First-principles data

Calculations on Gd$_2$O$_3$ (R$\bar{3}$m) with HSE06, on the structure from r2SCAN yield a high-frequency dielectric constant (HSE06) of 4.18. In the lab, Gd2O3 (Ia-3) shows an electronic permittivity of 4.4 (square of refractive index).
With r2SCAN+rVV10, we obtain for C15H10Br2O (P-1) an energy above the convex hull of 289 meV/atom, an atomization energy per atom of 5.12 eV atom⁻¹ and a density ρ of 1.90 g cm⁻³.
With r²SCAN, we obtain for the (100) CaInZn$_2$ surface (Pmma) (a half-occupied layer of Zn termination above CaZnIn) an average surface stress (f$_{xx}$ + f$_{yy}$)/2 (positive in tension) of 1.4 N/m.
With r2SCAN+rVV10, we obtain for Tl2GeS3 (P-1) a 44 component of the elastic stiffness tensor in Voigt notation of 13.1 GPa, a 55 component of the elastic stiffness tensor in Voigt notation of 8.2 GPa, a 66 component of the elastic stiffness tensor in Voigt notation of 3.1 GPa, a 14 component of the elastic stiffness tensor in Voigt notation of -1.2 GPa, a 15 component of the elastic stiffness tensor in Voigt notation of 1.3 GPa and a 16 component of the elastic stiffness tensor in Voigt notation of 0.5 GPa.
Calculations on CdCo$_2$P$_2$ (I4/mmm) with GGA-PBEsol yield a lowest optical phonon frequency at Γ (imaginary shown as negative) of 118.1 1/cm.
Calculations on B$_4$Nd (P4/mbm) with r²SCAN yield a wavelength of the dip in reflectivity of 530 nm and a reflectance at the dip minimum of 30 %.
With r²SCAN, we obtain for a crystalline Ti$_3$ZrC$_4$ gate electrode on a-Al$_2$O$_3$ (remark: a learned potential made the glass; this method failed its lab check) an effective work function of 4.697 eV.
Calculations on BaF$_6$Th (Fm$\bar{3}$m) with PET-MAD-S 1.6 (machine-learned potential) (remark: without LO-TO splitting) yield a top zone-centre optical mode of 573 1/cm.
Calculations on ZrCuSiAs-type AsLaMnO (calculated at 300 K) with r²SCAN yield a median mean free path Λ of thermal energy carriers of 41 nm, a median heat-carrier speed of 2.4 km s⁻¹ and a median lifetime of the phonons responsible for heat conduction of 18 ps.
With r2SCAN+rVV10, we obtain for NNdO$_4$ (Pcca) a formation energy of -1.85 eV atom⁻¹.
Calculations on HfPd$_6$Y (P4/mmm) with r²SCAN yield an absorptive part of the interband relative permittivity at 0.5 eV of 5.2, an absorptive part of the interband relative permittivity at 0.75 eV of 4.6, an absorptive part of the interband relative permittivity at 1 eV of 5.8, an absorptive part of the interband relative permittivity at 1.25 eV of 1.7, an absorptive part of the interband relative permittivity at 1.5 eV of 5.0 and an absorptive part of the interband relative permittivity at 2 eV of 27.
Calculations on AlIr$_2$Zr (P4/mmm) with r²SCAN yield a lightness in the CIE L*a*b* color space of 73, an a* value of -1, a b* coordinate in CIELAB colour space of -3 and a chroma C* of 3.